First-principles data

formula  symmetry  method  remark  result  experiment
trigonal K3Na2HgF9  P-3m1, trigonal  r²SCAN  -  ΔE_hull 40 meV per atom; cohesive energy 3.21 eV per atom; ρ_calc 3.64 g/cc; E_form (SOC) -2.345 eV per atom  -
Cs2MnCl4F2  I4/mmm  r²SCAN+U+rVV10  -  ΔE_hull 31 meV per atom; ρ_calc 3.51 g/cc  -
K2U2O7  P21/c  r²SCAN  -  ΔE_hull 0.0 meV per atom; cohesive energy 6.03 eV per atom; ρ_calc 6.00 g/cc; E_form (SOC) -3.107 eV per atom  K2U2O7 (R-3m): formation enthalpy = -3250.5 kJ/mol (298.15 K, solution calorimetry)
tetragonal KNaPrNbO5  P4/nmm, tetragonal  r²SCAN  4f levels left out  ΔE_hull 0.0 meV per atom; ρ_calc 4.55 g/cc  -
monoclinic Bi2Te2S  P21/m, monoclinic  r²SCAN+rVV10  -  ΔE_hull 95 meV per atom; cohesive energy 2.88 eV per atom; ρ_calc 7.23 g/cc; E_form (SOC) -0.151 eV per atom  Bi2Te2S (tetradymite, R-3m): density = 7.4 g/cm³ (specific gravity of mineral)
monoclinic Ca4AsCl5  C2/m, monoclinic  r²SCAN+rVV10  -  ΔE_hull 21 meV per atom; cohesive energy 4.32 eV per atom; ρ_calc 2.50 g/cc  -
monoclinic Co(BC4N4)2·2H2O  C2, monoclinic  r²SCAN+rVV10  -  ΔE_hull 466 meV per atom; cohesive energy 5.37 eV per atom; ρ_calc 1.62 g/cc  -
monoclinic SrNpBr6  C2/m, monoclinic  r²SCAN+rVV10  -  ΔE_hull 17 meV per atom; cohesive energy 3.86 eV per atom; ρ_calc 4.63 g/cc; E_form (SOC) -1.886 eV per atom  -
trigonal Ba3Np2VO9  P-3m1, trigonal  r²SCAN  -  ΔE_hull 68 meV per atom; cohesive energy 6.24 eV per atom; ρ_calc 7.82 g/cc; E_form (SOC) -3.244 eV per atom  -
trigonal CaBr2·6H2O  P321, trigonal  r²SCAN+rVV10  -  ΔE_hull 0.0 meV per atom; cohesive energy 3.67 eV per atom; ρ_calc 2.33 g/cc  density = 2.29 g/cm³ (298 K)
monoclinic Li3Tb2SbS6  C2/m, monoclinic  r²SCAN  4f levels left out  ΔE_hull 17 meV per atom; ρ_calc 4.39 g/cc; E_form (SOC) -1.652 eV per atom  -
Al2PuCmO6  Cm  r²SCAN  -  ΔE_hull 5 meV per atom; cohesive energy 6.57 eV per atom; ρ_calc 10.08 g/cc; net magnetic moment 2 μB per formula unit; E_form (SOC) -3.424 eV per atom  -
monoclinic Rb3Sm2TbTe6  C2/m, monoclinic  r²SCAN+rVV10  4f levels left out  ΔE_hull 0.0 meV per atom; ρ_calc 5.46 g/cc; E_form (SOC) -1.650 eV per atom  -
cubic Cd4Be3Si3O12Se  P-43n, cubic  r²SCAN  -  ΔE_hull 0.0 meV per atom; cohesive energy 5.30 eV per atom; ρ_calc 4.47 g/cc  -
monoclinic Rb2PuI2Br4  C2/m, monoclinic  r²SCAN+rVV10  -  ΔE_hull 34 meV per atom; cohesive energy 3.27 eV per atom; ρ_calc 4.77 g/cc; E_form (SOC) -1.704 eV per atom  -
orthorhombic Cs2BaInBr5  Cmc21, orthorhombic  r²SCAN+rVV10  -  ΔE_hull 69 meV per atom; cohesive energy 3.41 eV per atom; ρ_calc 4.15 g/cc  -
monoclinic promethium(III) oxide  -  r²SCAN  4f levels left out  ΔE_hull 11 meV per atom; ρ_calc 7.31 g/cc  density = 7.354 g/cm³ (monoclinic)
monoclinic Na3Ca2TaS6  C2/m, monoclinic  r²SCAN  -  ΔE_hull 17 meV per atom; cohesive energy 4.46 eV per atom; ρ_calc 3.34 g/cc; E_form (SOC) -1.705 eV per atom  -
α-sodium disulfide  P-62m, hexagonal  r²SCAN  -  ΔE_hull 0.0 meV per atom; cohesive energy 3.02 eV per atom; ρ_calc 2.05 g/cc  density = 2.01 g/cm³ (α, Na2O2 type)
Ba2PuO2(AsO4)2  C2/m  r²SCAN  -  ΔE_hull 0.0 meV per atom; cohesive energy 5.17 eV per atom; ρ_calc 5.50 g/cc; E_form (SOC) -2.430 eV per atom  -
tetragonal Li2O2 (lithium peroxide)  P42/mnm, tetragonal  r²SCAN  -  ΔE_hull 46 meV per atom; cohesive energy 3.69 eV per atom; ρ_calc 1.98 g/cc  Li2O2 (P63/mmc): density = 2.31 g/cm³
triclinic C10H20N2O3  P1, triclinic  r²SCAN+rVV10  -  ΔE_hull 94 meV per atom; cohesive energy 4.40 eV per atom; ρ_calc 1.24 g/cc  -
CaTi(BO3)2  R-3  r²SCAN  -  ΔE_hull 7 meV per atom; cohesive energy 6.66 eV per atom; ρ_calc 3.27 g/cc  -
Sr3Ca2Si2N6  C2/c  r²SCAN  -  ΔE_hull 0.0 meV per atom; cohesive energy 4.95 eV per atom; ρ_calc 3.96 g/cc  -